First-principles data

Crystal & Space group & Theory & Result \\
\hline
SnLi2S3 & C2/c & Boltzmann equation in r²SCAN+rVV10 & mean fractional phonon linewidth at T = 300 K from r²SCAN Boltzmann transport calculations 8.11 % \\
AgCoO2(0001) on a Ta3N5(110) substrate & - & r²SCAN+rVV10 & W_sep 1.33 J m⁻²; smallest cross-interface atomic separation 2.05 Å; potential step due to the interface dipole 0.381 eV \\